First-principles data

compound, symmetry, functional, spin moment of Eu [μB]
Eu3S4, #220, HSEsol, 6.37